DFT results

- Sr2GdMoO6 in P21/c: r2SCAN+U net magnetization 0.00 μB/atom